Calculated properties

- Ag$_{3}$InGa$_{2}$Se$_{6}$ (I$\bar{4}$, #82), mobile holes (h⁺): HSE06 with spin–orbit coupling Seebeck coefficient at 900 K (doping 1e+18 per cm³) 651 μV/K, Seebeck coefficient at 900 K (doping 1e+19 per cm³) 456 μV/K, Seebeck coefficient at 900 K (doping 1e+20 per cm³) 267 μV/K, Seebeck coefficient at 900 K (doping 1e+21 per cm³) 114 μV/K
- ordered CdSe$_{0.5}$S$_{0.5}$ (P$\bar{4}$m2, #115): r2SCAN+rVV10 shifted to the HSE06 gap theoretical onset above band gap 0.03 eV, onset of direct absorption at 10 per μm 3.11 eV, direct absorption at 589 nm 4.5 per μm, efficiency of an ideal solar cell 0.5 μm thick by direct absorption 26.4 %